First-principles data

At the r2SCAN+rVV10 level, cubic BaS(100) with a trigonal PtSe$_{2}$(0001) overlayer (remark: this method failed a lab check: work of separation) shows a W$_{sep}$ of 0.422 J/m^2.
According to r2SCAN, KTe$_{2}$ (space group Pmma) (wavelength: 633, thickness: 10) has a power reflection coefficient at 633 nm of 61 %, a −ε$_{1}$/ε$_{2}$ at 633 nm of 2.18, a CIELAB L* of 82, an a* of 0.00, a CIE b* of 0.0 and a metric chroma (C*) of 1.
At the r2SCAN level, Ti$_{2}$InC (space group R3m) shows an ε$_{2}$ at 3 eV excluding the intraband (Drude) term of 15 and an ε$_{2}$ at 5 eV excluding the intraband (Drude) term of 11.
At the r2SCAN level, Hf$_{2}$ZrC$_{2}$ (space group R$\bar{3}$m) shows a principal component of the electric field gradient at the hafnium site of 4.87 ×10²¹ V/m², a η$_{Q}$(Hf) of 0.00, an absolute value of eQV_zz/h at the hafnium nucleus of 397 MHz, a maximum hafnium nuclear quadrupole resonance (NQR) frequency of 85.1 MHz, a principal component of the electric field gradient at the zirconium site of -0.36 ×10²¹ V/m² and a η$_{Q}$(Zr) of 0.00.
According to LAK, La2NiSnO6 (space group P4/mmm) has a largest atomic spin magnetic moment of 1.703 μ_B.
According to HSE06, La$_{2}$TaO$_{4}$(PO$_{4}$) (space group P2$_{1}$) has a ΔH$_{f}$ of -3.19 eV atom⁻¹.
According to PET-OMAD-S (machine-learned potential), ordered InP$_{0.5}$As$_{0.5}$ (space group I$\bar{4}$2d) has an isotropic shear modulus μ (Hill approximation) of 28.64 GPa, a VRH Young's modulus of 74.03 GPa, a C$_{11}$ of 83.73 GPa, a C$_{12}$ of 47.20 GPa, a C$_{13}$ of 47.34 GPa and a C$_{33}$ of 83.55 GPa.
According to r2SCAN with spin–orbit coupling, electrons in the conduction band of Ba$_{2}$BiInO$_{6}$ (space group Fm$\bar{3}$m) (remark: The undoped crystal's own electrons and holes change the coefficient by 10 μV/K or more up to 10¹⁸ per cm³ at 300 K, up to 10¹⁹ at 600 K and up to 10¹⁹ at 900 K, and the second set's often at heavier doping and lower temperature too. Those values hang on the gap, and on giving electrons and holes the same relaxation time. r2SCAN usually makes a gap too narrow. HSE06 gives these bands a gap of 0.89 eV) has a thermoelectric power at 600 K and a carrier density of 1e+18 cm⁻³ of -83 uV/K, a thermoelectric power at 600 K and a carrier density of 1e+19 cm⁻³ of -90 uV/K and a thermoelectric power at 600 K and a carrier density of 1e+20 cm⁻³ of -46 uV/K.
According to r2SCAN+rVV10, K$_{3}$Bi$_{2}$NpTe$_{6}$ (space group C2/m) has an electron DOS mass m$_{de}$ of 1.3 m_0, a N$_{c}$ at 300 K of 3.7e+19 cm^-3, a separation between the lowest conduction band and the next one of the same spin of 0.17 eV, a hole effective mass m$_{h}$* of 12 m_0, a valence band DOS mass of 7.2 m_0 and a N$_{v}$ at 300 K of 4.9e+20 cm^-3.
At the r2SCAN+U level, the (111) surface of double perovskite Ba2NiMoO6 (space group Fm-3m) (ending in half a plane of Ni over BaO3) shows a local moment on the nickel atoms nearest the surface of 1.49 μ_B.
At the r2SCAN level, BeAl$_{2}$SiN$_{4}$ (space group I$\bar{4}$2m) (T/K = 600) shows a κ$_{L}$ of 42 W/(m·K), a lattice thermal conductivity κ$_{l}$ in the absence of isotopic disorder of 42 W/(m·K), a phonon thermal conductivity for a grain size of 100 nm of 28 W/(m·K), a lattice thermal diffusivity of 11 mm²/s, an isochoric heat capacity per unit volume of 3.72 MJ/(m³ K) and an anharmonic phonon linewidth as a percentage of phonon frequency (weighted by heat capacity) of 0.72.
At the HSE06 with spin–orbit coupling level, the junction between In$_{x}$Al$_{1-x}$P (x = 0.6875) and InP$_{1-x}$Sb$_{x}$ (x = 0.3125) on a (001) InAs$_{0.125}$P$_{0.875}$ substrate shows a conduction band offset E$_{c}$(second layer) − E$_{c}$(first layer) of -0.450 eV, a valence band offset E$_{v}$(first layer) − E$_{v}$(second layer) of -0.746 eV and a calculated band gap of the first layer of 1.780 eV.
According to r2SCAN, Mg$_{4}$Pt$_{2}$GaGe (space group P$\bar{6}$m2) has an average volume per atom of 17.6 Å^3/atom.
At the r2SCAN level, Ce8CoS17 (space group C2/m) shows a net magnetization of 0.00 μB/atom.
According to r2SCAN, SrCaYBiO6 (space group P-1) has a second-order elastic constant C$_{45}$ of -3.0 GPa, a second-order elastic constant C$_{46}$ of 3.2 GPa and a second-order elastic constant C$_{56}$ of -1.9 GPa.
According to r2SCAN+rVV10, MgB$_{4}$ (space group Pnma) has a calculated smallest direct gap of 0.87 eV.
According to r2SCAN+rVV10, SiO$_{2}$(101) (I$\bar{4}$2d) with a tetragonal Ba$_{2}$TiSi$_{2}$O$_{8}$(100) overlayer has a shortest distance across the interface of 1.58 Å.
According to r2SCAN, Zr2Rh5GaB2 (space group P4/mbm) has a minimum rhodium–boron bond distance d$_{min}$ of 2.22 Å, a minimum zirconium–boron bond distance d$_{min}$ of 2.61 Å and a minimum rhodium–gallium bond distance d$_{min}$ of 2.63 Å.
At the PBEsol level, Cd3Hg2Te5 (space group R3m) (remark: without LO-TO splitting) shows a highest-frequency Γ mode without LO–TO splitting of 154 1/cm.
At the r2SCAN+D3(BJ) level, PdSnS$_{4}$ (space group C2/m) shows an a-axis length of 11.25 Å, a lattice parameter b of 3.603 Å, a unit-cell edge length c of 6.184 Å, a density ρ of 4.764 g/cm^3, a mean nearest-neighbor separation of 2.425 Å and an interaxial angle β in the conventional cell of 100.7 °.
At the r2SCAN level, K$_{5}$IO$_{6}$ (space group C2/m) shows a number of electrons in occupied 3p states per K atom of 6.0, a mean energy of the filled potassium 3p states measured from the valence band edge of -12.40 eV, a number of electrons in occupied 5p states per I atom of 1.5, a mean energy of the filled iodine 5p states measured from the valence band edge of -5.32 eV, a number of electrons in occupied 2p states per O atom of 5.1 and a mean energy of the filled oxygen 2p states measured from the valence band edge of -1.53 eV.
At the r2SCAN level, GaRh$_{3}$O$_{6}$ (space group P2/m) shows a number of electrons in occupied 4s states per Ga atom of 0.6, a centroid of the occupied Ga 4s PDOS (E$_{F}$ = 0) of -6.85 eV, a number of electrons in occupied 4p states per Ga atom of 0.7, a centroid of the occupied Ga 4p PDOS (E$_{F}$ = 0) of -5.50 eV, a number of electrons in occupied 4d states per Rh atom of 7.3 and a centroid of the occupied Rh 4d PDOS (E$_{F}$ = 0) of -2.78 eV.
According to rVV10, Sn$_{3}$Se$_{4}$TeS (space group Cm) (at the lattice parameters of Pt$_{3}$Se$_{4}$TeS) has a lowest zone-centre optic mode frequency (negative when imaginary) of 34.29 1/cm.
According to r2SCAN+U+rVV10 shifted to the HSE06 gap, RaFeCl4 (space group I4122) has a n(0) of 1.66, an ε$_{inf}$ of 2.74, an index of refraction n for 589 nm light of 1.68, a long-wavelength Δn of 0.032, an optical birefringence at 589 nm of 0.035 and a constringence of 39.
At the r2SCAN with HSE06 band edges level, Cl on O's site in TiO2-II (space group Pbcn) (remark: further charges may be stable) shows a full width at half maximum of the emission band at 300 K for hole capture at charge 0 of 0.56 eV.
At the r2SCAN level, SrPtN (space group P4/mmm) shows an average Bader charge of Sr of 1.49 e, an average Bader charge of Pt of -0.21 e and an average Bader charge of N of -1.27 e.
At the r2SCAN+rVV10 level, Tl$_{3}$La$_{2}$ScSe$_{6}$ (space group C2/m) shows an average volume per atom of 29.6 Å^3/atom.
According to RS-DDH, SSeTe4Zn6 (space group I222, No. 23) ((010) biaxial strain, ε = -2.4%) has a calculated minimum direct band gap of 1.004 eV.
According to r2SCAN+U, Sr$_{2}$MnTiO$_{6}$ (space group P4/mmm) (remark: without LO-TO splitting) has a highest-frequency Γ mode without LO–TO splitting of 788 1/cm.
At the r2SCAN shifted to the HSE06 gap level, Ba$_{2}$NdSbO$_{6}$ (space group Fm$\bar{3}$m) shows a direct absorption onset at α = 10 μm⁻¹ of 6.61 eV, a direct absorption coefficient at 589 nm of 0.00 per μm and an ideal solar conversion efficiency of a 0.5 micron thick PV cell without phonon-assisted absorption of 0.0 %.
According to r2SCAN+U, ScAlV$_{2}$O$_{6}$ (space group P1) has a number of electrons in occupied 2p states per O atom of 5.0 and a mean energy of the filled oxygen 2p states measured from the valence band edge of -4.43 eV.
According to LDA, In$_{2}$SiSTe$_{2}$ (space group P3m1) (remark: doubtful: it relaxed to a cell whose proportions differ from the given one's by over 8%) has a lowest zone-centre optic mode frequency (negative when imaginary) of 54.92 1/cm.